gamma2-AuZn₃, 2p core orbital of zinc, reference: zinc, in space group 194 by r2SCAN meta-GGA => core-level binding energy referenced to the Fermi level 1021.86 eV, core-level shift 0.06 eV, initial-state shift -0.09 eV, relaxation contribution to the binding energy shift 0.15 eV
As₂CaNi₂ in No. 139, 2p core orbital of nickel, reference: NiAl, in space group 221 by r2SCAN meta-GGA => core-level binding energy referenced to the Fermi level 852.44 eV, core-level shift -0.36 eV, initial-state shift -0.26 eV, relaxation contribution to the binding energy shift -0.11 eV
AlC₃Ta₄ MAX phase, 2p core orbital of aluminum, reference: aluminium, in space group 225 by r2SCAN meta-GGA => core-level binding energy referenced to the Fermi level 72.74 eV, core-level shift 0.04 eV, initial-state shift -0.18 eV, relaxation contribution to the binding energy shift 0.22 eV
NiPtSi₂ in No. 11, 2p3/2 core orbital of nickel by HSE06 hybrid DFT => core-level binding energy referenced to the Fermi level 851.32 eV
Zr4Fe2In5 in P2/m, Fe 2p core level, reference: LaFePO, in space group 129 by r2SCAN meta-GGA => core-level binding energy referenced to the Fermi level 706.91 eV, core-level shift 0.11 eV, initial-state shift -0.06 eV, relaxation contribution to the binding energy shift 0.18 eV
AgCu₂Pd₈ in No. 12, 3d core orbital of silver, reference: silver, in space group 225 by r2SCAN meta-GGA => core-level binding energy referenced to the Fermi level 367.45 eV, core-level shift -0.85 eV, initial-state shift -0.76 eV, relaxation contribution to the binding energy shift -0.09 eV
PtScZn in No. 63, 2p3/2 core orbital of scandium by HSE06 hybrid DFT => core-level binding energy referenced to the Fermi level 398.61 eV